Computed values

Compound	Space group	System	Functional	Result	experiment
cubic CrFeBe₄	F-43m	spin polarization neglected	r²SCAN	crystal density 4.76 g/cc; atomization energy per atom 3.95 eV atom⁻¹; DOS(EF) 0.72 per eV per atom	-
tetragonal palladium chloride	P4₂/m	-	r2SCAN+rVV10	crystal density 4.14 g/cc; ΔE vs. competing phases 18 meV atom⁻¹; atomization energy per atom 3.05 eV atom⁻¹	PdCl2 (orthorhombic, Pnnm): density = 4 g/cm³ (291 K); PdCl2 (phase not stated): cohesive energy = 2.83 eV per atom (heats of formation)
U2BeB	Cm	-	GGA-PBE	crystal density 14.20 g/cc; ΔE vs. competing phases 198 meV atom⁻¹; atomization energy per atom 5.68 eV atom⁻¹; DOS(EF) 1.70 per eV per atom	-
tetragonal TbNi₂As₂	P4/nmm	-	r²SCAN	crystal density 8.92 g/cc; ΔE vs. competing phases 36 meV atom⁻¹; DOS(EF) 0.34 per eV per atom	-
monoclinic rhodium vanadate	P2/c	-	r²SCAN	crystal density 5.90 g/cc; ΔE vs. competing phases 25 meV atom⁻¹; atomization energy per atom 5.41 eV atom⁻¹	-
rhombohedral magnesium metagermanate	R3c	-	r²SCAN	crystal density 5.09 g/cc; ΔE vs. competing phases 79 meV atom⁻¹; atomization energy per atom 5.09 eV atom⁻¹	MgGeO3 (ilmenite, R-3): density = 4.97 g/cm³
MgBr2	Pnma	-	r2SCAN+rVV10	crystal density 3.90 g/cc; ΔE vs. competing phases 23 meV atom⁻¹; atomization energy per atom 3.28 eV atom⁻¹	MgBr2 (P-3m1): density = 3720 kg/m³ (298 K), cohesive energy = 3.12 eV per atom (heats of formation)
tetragonal CsAgPoTe	P4/nmm	-	r2SCAN+rVV10	crystal density 6.50 g/cc; atomization energy per atom 2.80 eV atom⁻¹; DOS(EF) 0.373 per eV per atom	-